* hexagonal Ta3C2P (P63/mmc): r2SCAN meta-GGA density of states at the Fermi energy including spin-orbit interaction 0.34 per eV per atom, cohesive energy with SOC 7.60 eV atom⁻¹
* orthorhombic La2PtCuSn4 (Amm2): r2SCAN meta-GGA density of states at the Fermi energy including spin-orbit interaction 0.30 per eV per atom
* Mg2Ir5GeB2 (P4/mbm): r2SCAN meta-GGA density of states at the Fermi energy including spin-orbit interaction 0.12 per eV per atom
* hexagonal Y3Pd2Au3 (P-62m): r2SCAN meta-GGA density of states at the Fermi energy including spin-orbit interaction 0.62 per eV per atom